DFT results

## P21/c HfO2(10-1) on Im-3m Mo(110)
r²SCAN+rVV10 results
remark: this method missed its lab check
film's through-thickness static dielectric constant κ: 16.2

## TiZn2Ga (P4/mmm), on the lattice of VZn2Ga
vdW-DF2 results
remark: without LO-TO splitting
ω_max(Γ): 257 cm⁻¹